Calculated properties

- V6Fe5Co [Immm]: r2SCAN meta-GGA second-order elastic constant C11 260 GPa, second-order elastic constant C12 78.6 GPa, second-order elastic constant C13 53.2 GPa, second-order elastic constant C22 226 GPa, second-order elastic constant C23 80.4 GPa, second-order elastic constant C33 251 GPa
- KNbOCl4 [C2]: r2SCAN+rVV10 second-order elastic constant C46 -2.6 GPa
- Cu2NiS3 [Cc]: r2SCAN meta-GGA second-order elastic constant C44 22.5 GPa, second-order elastic constant C55 21.1 GPa, second-order elastic constant C66 29.0 GPa, second-order elastic constant C15 7.4 GPa, second-order elastic constant C25 -10.5 GPa, second-order elastic constant C35 1.9 GPa
- Gd2AlGe2 [C2/c]: r2SCAN meta-GGA second-order elastic constant C46 -6.3 GPa